tetragonal Fe2IrPt (space group I4/mmm, #139) by r²SCAN => electric field gradient Vzz at Fe -0.58 ×10²¹ V/m², EFG asymmetry parameter η at the Fe site 0.00
hexagonal SmCuSn (space group P6_3mc, #186) by r²SCAN => electric field gradient Vzz at Cu 1.14 ×10²¹ V/m², EFG asymmetry parameter η at the Cu site 0.00, Cu quadrupolar coupling magnitude 6.06 MHz, highest nuclear quadrupole resonance frequency of copper 3.03 MHz, electric field gradient Vzz at Sn 7.71 ×10²¹ V/m², EFG asymmetry parameter η at the Sn site 0.00
monoclinic CsLaGeSe4 (space group P2_1, #4) by r2SCAN+rVV10 => electric field gradient Vzz at Cs 5.45 ×10²¹ V/m², EFG asymmetry parameter η at the Cs site 0.41, Cs quadrupolar coupling magnitude 0.452 MHz, highest nuclear quadrupole resonance frequency of cesium 0.095 MHz, electric field gradient Vzz at La -6.66 ×10²¹ V/m², EFG asymmetry parameter η at the La site 0.37
monoclinic KV2Br8 (space group C2/m, #12) by r2SCAN+U+rVV10 => electric field gradient Vzz at K -1.28 ×10²¹ V/m², EFG asymmetry parameter η at the K site 0.20, K quadrupolar coupling magnitude 1.87 MHz, highest nuclear quadrupole resonance frequency of potassium 0.941 MHz, electric field gradient Vzz at V -3.90 ×10²¹ V/m², EFG asymmetry parameter η at the V site 0.24
orthorhombic Ca2CoRhN2 (space group Pmmm, #47) by r²SCAN => electric field gradient Vzz at Ca 1.75 ×10²¹ V/m², EFG asymmetry parameter η at the Ca site 0.58, Ca quadrupolar coupling magnitude 1.72 MHz, highest nuclear quadrupole resonance frequency of calcium 0.356 MHz, electric field gradient Vzz at Co -1.74 ×10²¹ V/m², EFG asymmetry parameter η at the Co site 0.19
orthorhombic Rh2In3 (space group Immm, #71) by r²SCAN => electric field gradient Vzz at Rh -4.79 ×10²¹ V/m², EFG asymmetry parameter η at the Rh site 0.04
monoclinic Zr4Co3Si (space group Pm, #6) by r²SCAN => electric field gradient Vzz at Si 2.59 ×10²¹ V/m², EFG asymmetry parameter η at the Si site 0.35
monoclinic KCu2Mg2V3O12 (space group C2/c, #15) by r2SCAN+U => electric field gradient Vzz at K -2.16 ×10²¹ V/m², EFG asymmetry parameter η at the K site 0.21, K quadrupolar coupling magnitude 3.14 MHz, highest nuclear quadrupole resonance frequency of potassium 1.58 MHz, electric field gradient Vzz at Mg 1.20 ×10²¹ V/m², EFG asymmetry parameter η at the Mg site 0.26
tetragonal Sr2PdIn8 (space group P4/mmm, #123) by r²SCAN => electric field gradient Vzz at Sr 0.55 ×10²¹ V/m², EFG asymmetry parameter η at the Sr site 0.00, Sr quadrupolar coupling magnitude 4.07 MHz, highest nuclear quadrupole resonance frequency of strontium 0.678 MHz, electric field gradient Vzz at Pd -1.21 ×10²¹ V/m², EFG asymmetry parameter η at the Pd site 0.00
tetragonal Cs2CuMnI6 (space group I4/mmm, #139) by r2SCAN+U+rVV10 => electric field gradient Vzz at Cs 0.50 ×10²¹ V/m², EFG asymmetry parameter η at the Cs site 0.00, Cs quadrupolar coupling magnitude 0.041 MHz, highest nuclear quadrupole resonance frequency of cesium 0.009 MHz, electric field gradient Vzz at Cu -4.99 ×10²¹ V/m², EFG asymmetry parameter η at the Cu site 0.01
cubic Rb2PbZnF6 (space group Fm-3m, #225) by r²SCAN => electric field gradient Vzz at Rb 0.00 ×10²¹ V/m², electric field gradient Vzz at Pb 0.00 ×10²¹ V/m², electric field gradient Vzz at Zn 0.00 ×10²¹ V/m², electric field gradient Vzz at F 6.42 ×10²¹ V/m², EFG asymmetry parameter η at the F site 0.00
NH4In(HPO3)2 (space group P63mc) by r2SCAN+rVV10 => electric field gradient Vzz at N -0.046 ×10²¹ V/m², EFG asymmetry parameter η at the N site 0.00, N quadrupolar coupling magnitude 0.022 MHz, highest nuclear quadrupole resonance frequency of nitrogen 0.017 MHz, electric field gradient Vzz at In 0.68 ×10²¹ V/m², EFG asymmetry parameter η at the In site 0.00
tetragonal Y2Sc2Si2O (space group I4/mmm, #139) by r²SCAN => electric field gradient Vzz at Y 1.03 ×10²¹ V/m², EFG asymmetry parameter η at the Y site 0.00, electric field gradient Vzz at Sc -3.67 ×10²¹ V/m², EFG asymmetry parameter η at the Sc site 0.18, Sc quadrupolar coupling magnitude 19.5 MHz, highest nuclear quadrupole resonance frequency of scandium 4.17 MHz
Cu2ZnIn2S5 (space group Cm) by r²SCAN => electric field gradient Vzz at Zn 2.61 ×10²¹ V/m², EFG asymmetry parameter η at the Zn site 0.95, Zn quadrupolar coupling magnitude 7.69 MHz, highest nuclear quadrupole resonance frequency of zinc 2.05 MHz
orthorhombic Sr2InTiS5 (space group Cmc2_1, #36) by r²SCAN => electric field gradient Vzz at In 12.6 ×10²¹ V/m², EFG asymmetry parameter η at the In site 0.73, In quadrupolar coupling magnitude 235 MHz, highest nuclear quadrupole resonance frequency of indium 37.4 MHz, electric field gradient Vzz at Ti 6.57 ×10²¹ V/m², EFG asymmetry parameter η at the Ti site 0.06
trigonal YInSnCl6 (space group P312, #149) by r2SCAN+rVV10 => electric field gradient Vzz at Y 0.57 ×10²¹ V/m², EFG asymmetry parameter η at the Y site 0.00, electric field gradient Vzz at In 0.72 ×10²¹ V/m², EFG asymmetry parameter η at the In site 0.00, In quadrupolar coupling magnitude 13.4 MHz, highest nuclear quadrupole resonance frequency of indium 2.24 MHz